Task: estimate the PBEsol result for Ru2P in P-62m.
Answer: unit cell volume (9 atoms) 116.7 Å³

Task: estimate the r2SCAN result for CsPbPO4 in Pnma, orthorhombic.
Answer: unit cell volume (28 atoms) 513.5 Å³

Task: estimate the SevenNet-0 (machine-learned potential) result for Li2TaNbO6 in R3, rhombohedral.
Answer: unit cell volume (hexagonal axes) 329.7 Å³ and number of formula units Z 3

Task: estimate the r2SCAN+rVV10 result for Y6Sb2PTe3 in C2/m, monoclinic.
Answer: unit cell volume (Z = 2) 676.8 Å³

Task: estimate the r2SCAN+rVV10 result for RbUBr6 in R-3.
Answer: unit cell volume (hexagonal axes, 24 atoms) 826.1 Å³

Task: estimate the MACE-MPA-0 (machine-learned potential) result for LiMgSn in P63/mmc.
Answer: unit cell volume (Z = 2) 132.4 Å³

Task: estimate the r2SCAN result for CoMnV5N7 in P3m1, trigonal.
Answer: unit cell volume 119.1 Å³, number of formula units Z 1 and volume per atom 8.510 Å³

Task: estimate the rev-vdW-DF2 result for NbTiSi2 in Amm2, orthorhombic.
Answer: unit cell volume 120.9 Å³ and number of formula units Z 2